[r2SCAN meta-GGA] VNbC (space group C2/m, no. 12), (010) slab, d_slab = 9.0 Å: vacuum work function = 3.4 eV
[r2SCAN meta-GGA] Pt3MnLa2Si4 (space group P-4m2, no. 115), (100) slab, terminated by LaMnPtSi2 over LaPt2Si2: vacuum work function = 4.0 eV
[optPBE-vdW] Ni8N (space group Fm-3m, no. 225), (111) slab, d_slab = 8.2 Å: vacuum work function = 5.4 eV
[r2SCAN meta-GGA] Os2Ba6ON6 (space group R-3, no. 148), (01-12) slab, terminated by a half layer of O over 2 Ba: vacuum work function = 2.2 eV